First-principles data

Calculations on cubic BaMnGa$_3$ [No. 221] with DFT (r2SCAN) yield a shortest Mn–Ga distance of 2.41 angstrom and a shortest Ba–Ga distance of 3.41 angstrom.

Calculations on monoclinic La$_8$Sn$_2$Si [No. 12] with DFT (r2SCAN) yield a shortest La–Si distance of 3.02 angstrom and a shortest La–Sn distance of 3.35 angstrom.

Calculations on tetragonal Y$_2$TaPd$_9$ [No. 123] with DFT (r2SCAN) yield a closest Pd–Pd contact distance of 2.74 angstrom, a shortest Ta–Pd distance of 2.74 angstrom and a shortest Y–Pd distance of 2.85 angstrom.

With DFT (r2SCAN), we obtain for hexagonal EuAlSn [No. 194] a shortest Al–Sn distance of 2.75 angstrom, a shortest Eu–Al distance of 3.09 angstrom and a shortest Eu–Sn distance of 3.35 angstrom.

With DFT (r2SCAN), we obtain for monoclinic KEu$_2$TaO$_6$ [No. 12] a shortest Ta–O distance of 1.84 angstrom, a shortest Eu–O distance of 2.28 angstrom and a shortest K–O distance of 2.58 angstrom.

Calculations on orthorhombic RhIr$_2$Pt$_6$ [No. 69] with DFT (r2SCAN) yield a shortest Ir–Pt distance of 2.73 angstrom and a shortest Rh–Pt distance of 2.73 angstrom.

With DFT (r2SCAN), we obtain for orthorhombic CaAuZn [No. 62] a shortest Au–Zn distance of 2.65 angstrom and a shortest Ca–Au distance of 3.07 angstrom.

With DFT (r2SCAN), we obtain for triclinic KMn(SeO$_4$)$_2$ [No. 2] a shortest Se–O distance of 1.61 angstrom, a shortest Mn–O distance of 1.91 angstrom and a shortest K–O distance of 2.79 angstrom.

Calculations on trigonal La$_3$GeS$_2$ [No. 164] with r²SCAN+rVV10 yield a shortest La–S distance of 2.96 angstrom and a shortest La–Ge distance of 3.01 angstrom.

With DFT (r2SCAN), we obtain for tetragonal MoNi$_8$ [No. 139] a closest Ni–Ni contact distance of 2.48 angstrom and a shortest Mo–Ni distance of 2.49 angstrom.

With r²SCAN+rVV10, we obtain for triclinic C$_6$H$_6$BrCdNO$_3$ [No. 2] a shortest H–Br distance of 2.40 angstrom.

Calculations on monoclinic ordered Cs$_{0.25}$Rb$_{0.25}$Na$_{0.5}$I [No. 10] with r²SCAN+rVV10 yield a shortest Na–I distance of 3.24 angstrom, a shortest Rb–I distance of 3.65 angstrom and a shortest Cs–I distance of 3.72 angstrom.

Calculations on DyMnSi [Pnma] with DFT (r2SCAN) yield a shortest Mn–Si distance of 2.54 angstrom and a shortest Dy–Si distance of 2.97 angstrom.

Calculations on TaNb2O7F [Cmmm] with DFT (r2SCAN) yield a shortest Ta–O distance of 1.92 angstrom, a shortest Nb–O distance of 1.93 angstrom and a shortest Nb–F distance of 2.12 angstrom.

Calculations on tetragonal Fr$_4$KBr$_5$ [No. 87] with r²SCAN+rVV10 yield a shortest K–Br distance of 3.33 angstrom and a shortest Fr–Br distance of 3.59 angstrom.

With r²SCAN+rVV10, we obtain for monoclinic Ge$_2$P$_2$Se$_6$ [No. 7] a shortest P–Se distance of 2.18 angstrom and a shortest Ge–Se distance of 2.57 angstrom.

With r²SCAN+rVV10, we obtain for trigonal AgInSe$_2$ [No. 156] a shortest In–Se distance of 2.51 angstrom and a shortest Ag–Se distance of 2.56 angstrom.

With r²SCAN+U+rVV10, we obtain for tetragonal Rb$_2$MnCl$_4$ [No. 139] a shortest Mn–Cl distance of 2.51 angstrom and a shortest Rb–Cl distance of 3.23 angstrom.

Calculations on RbK2LaI6 [R3] with r²SCAN+rVV10 yield a shortest La–I distance of 3.18 angstrom, a shortest K–I distance of 3.43 angstrom and a shortest Rb–I distance of 3.54 angstrom.

Calculations on triclinic C$_{14}$H$_{13}$BrN$_2$OS [No. 2] with r²SCAN+rVV10 yield a shortest H–N distance of 1.02 angstrom, a shortest C–H distance of 1.08 angstrom, a shortest C–O distance of 1.24 angstrom, a shortest C–N distance of 1.33 angstrom, a closest C–C contact distance of 1.36 angstrom and a shortest C–S distance of 1.68 angstrom.

Calculations on cubic CuAlCr$_4$Se$_8$ [No. 216] with DFT (r2SCAN) yield a shortest Al–Se distance of 2.41 angstrom, a shortest Cu–Se distance of 2.41 angstrom and a shortest Cr–Se distance of 2.50 angstrom.

With DFT (r2SCAN), we obtain for cubic Pt$_2$Cm$_2$O$_7$ [No. 227] a shortest Pt–O distance of 2.04 angstrom and a Cm–O nearest-neighbor distance of 2.25 angstrom.

With r²SCAN+rVV10, we obtain for Ce2NSBr2 [Pmc21] a shortest Ce–N distance of 2.25 angstrom, a shortest Ce–S distance of 2.76 angstrom and a shortest Ce–Br distance of 2.89 angstrom.

With DFT (r2SCAN), we obtain for La6Ir2PtN [P21/c] a shortest La–N distance of 2.53 angstrom, a shortest La–Ir distance of 2.81 angstrom and a shortest La–Pt distance of 2.86 angstrom.

Calculations on stannite Cu2HgSnSe4 [I-42m] with DFT (r2SCAN) yield a shortest Cu–Se distance of 2.42 angstrom, a shortest Sn–Se distance of 2.59 angstrom and a shortest Hg–Se distance of 2.68 angstrom.

With DFT (r2SCAN), we obtain for tetragonal Au$_2$ZrSn [No. 139] a shortest Au–Sn distance of 3.04 angstrom and a shortest Au–Zr distance of 3.04 angstrom.

With DFT (r2SCAN), we obtain for tetragonal Y$_2$CuAl$_8$ [No. 123] a shortest Cu–Al distance of 2.52 angstrom, a closest Al–Al contact distance of 2.69 angstrom and a shortest Y–Al distance of 2.97 angstrom.

With DFT (r2SCAN), we obtain for trigonal NiCu$_2$Zn$_3$ [No. 164] a shortest Cu–Zn distance of 2.48 angstrom and a shortest Ni–Zn distance of 2.50 angstrom.

With DFT (r2SCAN), we obtain for CsPdRhF6 [Imma] a shortest Rh–F distance of 1.97 angstrom, a shortest Pd–F distance of 2.14 angstrom and a shortest Cs–F distance of 3.08 angstrom.

With r²SCAN+U, we obtain for orthorhombic Sr$_5$MnFe$_4$O$_{10}$ [No. 65] a shortest Mn–O distance of 1.92 angstrom, a shortest Fe–O distance of 1.97 angstrom and a shortest Sr–O distance of 2.63 angstrom.

Calculations on orthorhombic V$_{12}$AuGe$_3$ [No. 47] with DFT (r2SCAN) yield a closest V–V contact distance of 2.34 angstrom, a shortest V–Ge distance of 2.63 angstrom and a shortest V–Au distance of 2.67 angstrom.

With DFT (r2SCAN), we obtain for orthorhombic Mg$_4$In$_3$Sn [No. 51] a shortest Mg–In distance of 3.11 angstrom and a shortest Mg–Sn distance of 3.14 angstrom.